Q: What does r2SCAN+rVV10 with HSE06 band edges give for P6322 SrTa4O11(11-20) on I-42d CdGeAs2(100)?
A: The valence band offset of the film with respect to the substrate is -3.75 eV and the conduction band offset of the film with respect to the substrate is 0.71 eV.

Q: What does r2SCAN meta-GGA give for TaNi9In2 in P4/mmm?
A: The magnetic moment is 0.06 μB per atom.

Task: estimate the r2SCAN meta-GGA result for Rh3Ge in I4/mcm.
Answer: small-sphere absorption in water over the 400–700 nm range 11 μm²/μm³ and small-sphere absorption in water over the 700–1350 nm range 3.2 μm²/μm³

Task: estimate the r2SCAN+rVV10 result for W3MoSe6S2 in P3m1.
Answer: ratio of bulk to shear moduli (K/G) 1.39, longitudinal elastic wave velocity (v_l) 3.58 km/s, transverse acoustic velocity 2.17 km/s, average sound velocity 2.40 km/s, Debye temperature θ_D 263 K and minimum lattice thermal conductivity 0.60 W/mK

Q: What does r2SCAN shifted to the HSE06 gap give for MgB12 in Fm-3m?
A: The refractive index n (λ → ∞) is 3.58, the electronic dielectric constant is 12.8, the refractive index n (λ = 589 nm) is 4.54, the photon energy at which the direct absorption coefficient reaches 1 μm⁻¹ is 1.92 eV, the computed offset of the absorption onset above the band gap is 0.87 eV and the photon energy at which the direct absorption coefficient reaches 10 μm⁻¹ is 2.27 eV.

Task: estimate the HSE06 hybrid DFT result for oxygen-site carbon next to silicon-site hafnium (CO–HfSi) in α-quartz SiO2 in P3221 (remark: C_O–Hf_Si(+4) can rearrange into a lower defect; C_O–Hf_Si(+4) has rearranged away from the named sites; C_O–Hf_Si(+4) may not be converged; the host may rearrange around C_O–Hf_Si(+4)).
Answer: E_bind (Fermi level at the valence band maximum, > 0 is attractive) 2.45 eV

Q: What does LAK give for CsDyZnTe3 in Cmcm (r2SCAN+rVV10 optimized structure) (remark: 4f levels left out)?
A: The computed smallest direct gap is 1.82 eV.
Experiment gives it a band gap of 2.12 eV (orthorhombic, approximate).

Q: What does RPA+ on HSE06's orbitals give for vacancy-assisted diffusion of substitutional antimony on silicon sites in 3C-SiC (q = +1, unpaired electrons: 2) (remark: The program warned of lost_moment; this method missed its lab check)?
A: The migration energy for three-dimensional diffusion is 6.39 eV.